First-principles data

LaFe2Al5 [Immm] by r2SCAN -> d ln μ/d ln V of the magnetic moment μ 1.03, modulus of hydrostatic compression 83.7 GPa
manganese vanadium sulfide Mn₃VS₆ [R3] by r2SCAN -> d ln μ/d ln V of the magnetic moment μ 0.47, modulus of hydrostatic compression 89.9 GPa
TaFe₄Pd intermetallic [F4̄3m] by r2SCAN -> d ln μ/d ln V of the magnetic moment μ 0.84, modulus of hydrostatic compression 194 GPa
Eu₃Au intermetallic [Pnma] by r2SCAN -> d ln μ/d ln V of the magnetic moment μ -0.01, modulus of hydrostatic compression 24.8 GPa
DyCoSn intermetallic [Pnma] by r2SCAN (remark: 4f moments left out) -> d ln μ/d ln V of the magnetic moment μ 1.13, modulus of hydrostatic compression 76.8 GPa
MnTaS4 [P2/m] by r2SCAN+rVV10 -> d ln μ/d ln V of the magnetic moment μ 0.44, modulus of hydrostatic compression 30.2 GPa
Y₂MgNi₄Ga₃ intermetallic [P4̄m2] by r2SCAN -> d ln μ/d ln V of the magnetic moment μ 2.97, modulus of hydrostatic compression 106 GPa
calcium yttrium manganese oxide CaYMn₂O₆ [Pmn2₁] by r2SCAN+U -> d ln μ/d ln V of the magnetic moment μ 0.46, modulus of hydrostatic compression 187 GPa
TiMnRu₂ intermetallic [P4/mmm] by r2SCAN -> d ln μ/d ln V of the magnetic moment μ 0.80, modulus of hydrostatic compression 217 GPa
Ca₃YMg₄ intermetallic [P4/mmm] by r2SCAN -> d ln μ/d ln V of the magnetic moment μ 0.19, modulus of hydrostatic compression 30.0 GPa
NiRhPtGa [I-4m2] by r2SCAN -> d ln μ/d ln V of the magnetic moment μ 1.28, modulus of hydrostatic compression 219 GPa
Co7Ni5 [Pmm2] by r2SCAN -> d ln μ/d ln V of the magnetic moment μ 0.54, modulus of hydrostatic compression 217 GPa
Sr₅Si₂As [I4/mcm] by r2SCAN -> d ln μ/d ln V of the magnetic moment μ -0.17, modulus of hydrostatic compression 35.6 GPa
ScMn2B4 [Immm] by r2SCAN -> d ln μ/d ln V of the magnetic moment μ 1.27, modulus of hydrostatic compression 195 GPa
Ti3FeAl3Ge2 [P-62m] by r2SCAN -> d ln μ/d ln V of the magnetic moment μ 6.32, modulus of hydrostatic compression 124 GPa
BaCaMg intermetallic [I4mm] by r2SCAN -> d ln μ/d ln V of the magnetic moment μ 4.88, modulus of hydrostatic compression 15.7 GPa
thallium nickel sulfide TlNi₂S₂ [I4/mmm] by r2SCAN -> d ln μ/d ln V of the magnetic moment μ 1.93, modulus of hydrostatic compression 50.6 GPa
Sc2CoGeSi [C2/m] by r2SCAN -> d ln μ/d ln V of the magnetic moment μ 4.32, modulus of hydrostatic compression 116 GPa
Fe₃Ni intermetallic [P4/mmm] by r2SCAN -> d ln μ/d ln V of the magnetic moment μ 0.44, modulus of hydrostatic compression 186 GPa
Ba₈CuAu₃ intermetallic [R3̄m] by r2SCAN+rVV10 -> d ln μ/d ln V of the magnetic moment μ -0.74, modulus of hydrostatic compression 12.3 GPa
Hf₂Co₇ intermetallic [Fmmm] by r2SCAN -> d ln μ/d ln V of the magnetic moment μ 0.95, modulus of hydrostatic compression 178 GPa
Ti₄Fe₂In₅ intermetallic [P2/m] by r2SCAN -> d ln μ/d ln V of the magnetic moment μ 2.83, modulus of hydrostatic compression 92.2 GPa
Ti₂Y₂LiO₅S₂ [Immm] by r2SCAN -> d ln μ/d ln V of the magnetic moment μ 2.35, modulus of hydrostatic compression 136 GPa
hafnium cobalt silicide Hf₄Co₇Si₆ [Im3̄m] by r2SCAN -> d ln μ/d ln V of the magnetic moment μ 4.23, modulus of hydrostatic compression 200 GPa
BaCa₅ intermetallic [P6̄2m] by r2SCAN -> d ln μ/d ln V of the magnetic moment μ -0.42, modulus of hydrostatic compression 14.9 GPa